Calculations on In3NpCl7 (space group Cm) with r²SCAN+rVV10 yield an electron effective mass of 29.00 m_e.

With vdW-DF2, we obtain for RhSc2AlS6 (space group R-3) an electron effective mass of 1.35 m_e.

Calculations on C10H10AgF6N4PS (space group P21212) with r²SCAN+rVV10 yield an electron effective mass of 6.70 m_e.

With r2SCAN, we obtain for AgAlTe₂ (space group I-42d) (-3% biaxial strain in the (100) plane) an electron effective mass of 0.14 m_e.

Calculations on C₁₀H₁₀N₄ (space group P-1) with r²SCAN+rVV10 yield an electron effective mass of 3.90 m_e.

With r²SCAN+U+rVV10, we obtain for KCo₂ScCl₈ (space group C2/m) an electron effective mass of 24.00 m_e.

With TASK, we obtain for Sr3As2 (space group Fdd2) an electron effective mass of 0.35 m_e.

With r²SCAN+U+rVV10, we obtain for Na3Li3MnI8 (space group R-3m) an electron effective mass of 2.40 m_e.

Calculations on Rb₂Sc₂US₆ (space group C2/m) with r²SCAN+rVV10 yield an electron effective mass of 21.00 m_e.

Calculations on NaBe₂InF₈ (space group C2/m) with r2SCAN yield an electron effective mass of 0.89 m_e.

Calculations on La₂O₂(CN₂) (space group P6₃/mmc) with r2SCAN yield an electron effective mass of 2.00 m_e.

With r²SCAN+U+rVV10, we obtain for MnBrCl (space group C2/m) an electron effective mass of 2.10 m_e.

With GLLB-SC, we obtain for Hf₂Zr₂S₅Se₃ (space group Pm) (+4.5% shear strain between [100] and [010]) an electron effective mass of 0.49 m_e.

Calculations on Nd₃AgSiS₇ (space group P6₃) with r2SCAN yield an electron effective mass of 0.99 m_e.

With r²SCAN+rVV10, we obtain for alpha-NiMoO₄ (+2.4% biaxial strain in the (100) plane, other dimensions held) (remark: doubtful) an electron effective mass of 1.93 m_e.

Calculations on FrScO₂ (space group Pna2₁) with r2SCAN yield an electron effective mass of 0.34 m_e.

With r2SCAN, we obtain for ZnHgSi₂O₆ (space group R3) an electron effective mass of 0.34 m_e.

With r²SCAN+U, we obtain for Mn₄(P₄O₁₃)(PO₄)(P₂O₇) (space group P-1) an electron effective mass of 6.50 m_e.

Calculations on RbSnH₃ (space group Pnma) with r2SCAN yield an electron effective mass of 0.81 m_e.

With r2SCAN, we obtain for NbTe₃O₉ (space group Cc) an electron effective mass of 1.80 m_e.

Calculations on Tl₂BeSiTe₄ (space group I-42m) with r²SCAN+rVV10 yield an electron effective mass of 0.45 m_e.

With rev-vdW-DF2, we obtain for MoF₆ (space group Im-3m) (at 6 GPa) (remark: doubtful) an electron effective mass of 4.46 m_e.

Calculations on Li2SrP2O7 (space group R32) with r2SCAN yield an electron effective mass of 0.62 m_e.

Calculations on Mg3Al2P4 (space group C2/c) (at 6 GPa) with vdW-DF3-opt1 (remark: doubtful) yield an electron effective mass of 0.38 m_e.